{"compound": "C15 Ni₂Hf", "method": "PBEsol", "density of states within about 0.2 eV of the Fermi level [states/eV per atom]": 0.642, "shear modulus (Hill average) [GPa]": 90.76, "Young's modulus (Hill average) [GPa]": 236.0, "elastic constant C11 [GPa]": 303.7, "elastic constant C12 [GPa]": 143.1, "elastic constant C44 [GPa]": 98.48}
{"compound": "EuSO₄", "space_group": "I-42m, No. 121", "method": "r2SCAN", "lead of parallel spins over the best other order [meV per magnetic atom]": 1}
{"compound": "half-Heusler PdLuSb", "method": "PET-OMat-S (machine-learned potential)", "shear modulus (Hill average) [GPa]": 46.80, "Young's modulus (Hill average) [GPa]": 120.0, "elastic constant C11 [GPa]": 144.7, "elastic constant C12 [GPa]": 65.46, "elastic constant C44 [GPa]": 52.30, "Poisson's ratio (Hill average)": 0.282}
{"compound": "Sn₆N", "space_group": "P-31c, No. 163", "method": "GFN1-xTB (tight binding)", "bulk modulus [GPa]": 191}